DFT results

- Rb4PdPtAs2 (C2/m, #12): r²SCAN+rVV10 nearest neighbours (Pt–As) 2.41 Å, nearest neighbours (Pd–As) 2.46 Å, nearest neighbours (Rb–As) 3.47 Å
- Sr2ErRuO6 (P2_1/c, #14): DFT (r2SCAN) nearest neighbours (Ru–O) 1.95 Å, nearest neighbours (Er–O) 2.19 Å, nearest neighbours (Sr–O) 2.54 Å
- Ba2AgAuZn (P2_1/m, #11): DFT (r2SCAN) nearest neighbours (Ag–Zn) 2.68 Å, nearest neighbours (Au–Zn) 2.70 Å, nearest neighbours (Ba–Au) 3.33 Å
- CsTl2MoCl6 (P2_1/c, #14): r²SCAN+U+rVV10 nearest neighbours (Mo–Cl) 2.47 Å, nearest neighbours (Tl–Cl) 3.06 Å, nearest neighbours (Cs–Cl) 3.35 Å
- Ba2Ca2Sb2O (I4/mmm): r²SCAN+rVV10 nearest neighbours (Ca–O) 2.44 Å, nearest neighbours (Ba–O) 2.91 Å, nearest neighbours (Ca–Sb) 3.31 Å
- C7H5N3OS (P2_1/c, #14): r²SCAN+rVV10 nearest neighbours (H–N) 1.06 Å, nearest neighbours (C–H) 1.08 Å, nearest neighbours (C–N) 1.29 Å, nearest neighbours (C–O) 1.36 Å, nearest neighbours (C–C) 1.39 Å, nearest neighbours (C–S) 1.65 Å
- InGa8Al2 (C2/m, #12): DFT (r2SCAN) nearest neighbours (Ga–Ga) 2.56 Å, nearest neighbours (Ga–Al) 2.60 Å, nearest neighbours (In–Ga) 2.74 Å
- La6Au2CO (P21/c): DFT (r2SCAN) nearest neighbours (La–C) 2.61 Å, nearest neighbours (La–O) 2.63 Å, nearest neighbours (La–Au) 3.07 Å
- monoclinic L-histidine (C6H9N3O2): r²SCAN+rVV10 nearest neighbours (H–N) 1.04 Å, nearest neighbours (C–H) 1.08 Å, nearest neighbours (C–O) 1.25 Å, nearest neighbours (C–N) 1.32 Å, nearest neighbours (C–C) 1.37 Å
- Hf4BiAsP2 (P-6m2, #187): DFT (r2SCAN) nearest neighbours (Hf–P) 2.55 Å, nearest neighbours (Hf–As) 2.77 Å, nearest neighbours (Hf–Bi) 2.99 Å
- Rb2Au2ZrSe4 (C222): r²SCAN+rVV10 nearest neighbours (Zr–Se) 2.56 Å, nearest neighbours (Au–Se) 2.64 Å, nearest neighbours (Rb–Se) 3.56 Å
- Sc2ZnC (P6_3/mmc, #194): DFT (r2SCAN) nearest neighbours (Sc–C) 2.28 Å, nearest neighbours (Sc–Zn) 3.00 Å
- Ti4GeN2 (Cmcm, #63): DFT (r2SCAN) nearest neighbours (Ti–N) 2.06 Å, nearest neighbours (Ti–Ge) 2.52 Å
- C18H22MgO14 (P-1): r²SCAN+rVV10 nearest neighbours (H–O) 0.97 Å, nearest neighbours (H–C) 1.08 Å, nearest neighbours (C–O) 1.24 Å, nearest neighbours (C–C) 1.38 Å, nearest neighbours (Mg–O) 2.04 Å
- SrMg2In (Cmcm, #63): DFT (r2SCAN) nearest neighbours (Mg–In) 2.92 Å, nearest neighbours (Sr–In) 3.53 Å
- Pm2GeI2 (P-3m1, #164): r²SCAN+rVV10 nearest neighbours (Pm–Ge) 2.97 Å, nearest neighbours (Pm–I) 3.22 Å
- Li2MnS2 (Ibam, #72): DFT (r2SCAN) nearest neighbours (Mn–S) 2.38 Å, nearest neighbours (Li–S) 2.44 Å
- Th4Cm3O14 (C2/m): DFT (r2SCAN) nearest neighbours (Cm–O) 2.36 Å, nearest neighbours (Th–O) 2.39 Å
- Na2PuO4 (Pbam): DFT (r2SCAN) nearest neighbours (Pu–O) 1.88 Å, nearest neighbours (Na–O) 2.33 Å
- UP2O6F2 (P-3m1, #164): r²SCAN+rVV10 nearest neighbours (P–O) 1.51 Å, nearest neighbours (P–F) 1.56 Å, nearest neighbours (U–O) 2.24 Å
- Y2PdAu3 (Pmm2, #25): DFT (r2SCAN) nearest neighbours (Pd–Au) 2.67 Å, nearest neighbours (Au–Au) 2.72 Å, nearest neighbours (Y–Pd) 2.97 Å, nearest neighbours (Y–Au) 3.04 Å
- Cs5NbS4Br2 (Amm2, #38): r²SCAN+rVV10 nearest neighbours (Nb–S) 2.28 Å, nearest neighbours (Cs–S) 3.38 Å, nearest neighbours (Cs–Br) 3.51 Å
- C10H15Cl (P-1, #2): r²SCAN+rVV10 nearest neighbours (C–H) 1.09 Å, nearest neighbours (C–Cl) 1.83 Å
- KPtNpS3 (Cmcm, #63): DFT (r2SCAN) nearest neighbours (Pt–S) 2.36 Å, nearest neighbours (Np–S) 2.73 Å, nearest neighbours (K–S) 3.25 Å
- Ca2FeSbO6 (P21/c): r²SCAN+U nearest neighbours (Sb–O) 1.98 Å, nearest neighbours (Fe–O) 2.02 Å, nearest neighbours (Ca–O) 2.33 Å
- Cu2ScSe3 (C2/m, #12): DFT (r2SCAN) nearest neighbours (Cu–Se) 2.37 Å, nearest neighbours (Sc–Se) 2.62 Å
- AgZnAsO4 (I-4): DFT (r2SCAN) nearest neighbours (As–O) 1.69 Å, nearest neighbours (Zn–O) 1.94 Å, nearest neighbours (Ag–O) 2.39 Å
- BaLa5Ag6 (Cmmm): DFT (r2SCAN) nearest neighbours (La–Ag) 3.22 Å, nearest neighbours (Ba–Ag) 3.44 Å
- Ca4PdPt (P4/mmm, #123): DFT (r2SCAN) nearest neighbours (Ca–Pt) 3.01 Å, nearest neighbours (Ca–Pd) 3.04 Å
- TiMo (Cmmm, #65): DFT (r2SCAN) nearest neighbours (Ti–Mo) 2.67 Å, nearest neighbours (Mo–Mo) 2.74 Å
- NdRuGe (P4/nmm, #129): DFT (r2SCAN) nearest neighbours (Ru–Ge) 2.52 Å, nearest neighbours (Nd–Ru) 3.03 Å
- Mg5Ti13O30 (Cm): r²SCAN+U nearest neighbours (Ti–O) 1.80 Å, nearest neighbours (Mg–O) 1.98 Å